First-principles data

Compound	Space group	Case	Functional	Result
trigonal CaNi2F6	P-31m, trigonal	at T = 300 K	r2SCAN+U	κ_L 7.8 W/m-K; isotopically pure lattice thermal conductivity 7.9 W/m-K; lattice contribution to the thermal conductivity with 100 nm grains 5.6 W/m-K; lattice thermal diffusivity α_L 2.8 mm²/s; heat capacity at constant volume (C_v) 2.78 MJ/(m³ K); heat-capacity-weighted relative anharmonic linewidth (% of phonon frequency) 1.7
Zr6InAl	Pm-3	-	r2SCAN+SOC	near-Fermi-level density of states (DOS, window half-width ≈ 0.4 eV) 1.070 states/eV per atom